First-principles data

With r2SCAN+rVV10, we obtain for CoF2 (P4_2/mnm, tetragonal) a net moment m per formula unit of 0.00 μB.
With r2SCAN+U, we obtain for LiMo2O4 (P21) a net moment m per formula unit of 5.00 μB.
With DFT (LDA), we obtain for CrMnPt6 (P4/mmm, tetragonal) (remark: other calculations of this phase find no net moment) a net moment m per formula unit of 6.59 μB.
With DFT-PBEsol, we obtain for EuPt (P63/mmc) (remark: another spin order may be lower) a net moment m per formula unit of 6.88 μB.